{"compound": "orthorhombic Ba2MgAg", "space_group": "Cmcm", "method": "DFT (r2SCAN)", "real part of the dielectric constant at a wavelength of 633 nm": -6.5, "imaginary part of the dielectric constant at a wavelength of 633 nm": 14}
{"compound": "monoclinic Sc2AuGe", "space_group": "P21/m", "method": "DFT (r2SCAN)", "real part of the dielectric constant at a wavelength of 633 nm": 2.0, "imaginary part of the dielectric constant at a wavelength of 633 nm": 19}
{"compound": "tetragonal Mg2ZrRh", "space_group": "I4/mmm", "method": "DFT (r2SCAN)", "real part of the dielectric constant at a wavelength of 633 nm": -3.1, "imaginary part of the dielectric constant at a wavelength of 633 nm": 17}
{"compound": "cubic CoPd6Cu", "space_group": "Fm-3m", "method": "DFT (r2SCAN)", "real part of the dielectric constant at a wavelength of 633 nm": -14, "imaginary part of the dielectric constant at a wavelength of 633 nm": 19}
{"compound": "orthorhombic La2RhB10", "space_group": "Pbam", "method": "DFT (r2SCAN)", "real part of the dielectric constant at a wavelength of 633 nm": 5.7, "imaginary part of the dielectric constant at a wavelength of 633 nm": 14}
{"compound": "orthorhombic YMg2Pt2", "space_group": "Cmc21", "method": "DFT (r2SCAN)", "real part of the dielectric constant at a wavelength of 633 nm": -9.8, "imaginary part of the dielectric constant at a wavelength of 633 nm": 15}
{"compound": "orthorhombic Pd3PtIn2", "space_group": "Cmmm", "method": "DFT (r2SCAN)", "real part of the dielectric constant at a wavelength of 633 nm": -6.4, "imaginary part of the dielectric constant at a wavelength of 633 nm": 20}
{"compound": "orthorhombic Sm2Ni3Si5", "space_group": "Ibam", "method": "DFT (r2SCAN)", "real part of the dielectric constant at a wavelength of 633 nm": 3.8, "imaginary part of the dielectric constant at a wavelength of 633 nm": 18}